We ran DFT (PBEsol) on TiAgRu2 in I-4m2 and found that its elastic tensor component C13 is 180.0 GPa, its elastic tensor component C33 is 320.8 GPa, its elastic tensor component C44 is 132.4 GPa, its direction-averaged Drude plasma frequency is 3.828 eV, its intraband plasma frequency ωp (E ∥ ab) is 4.140 eV and its c-axis Drude plasma frequency is 3.111 eV.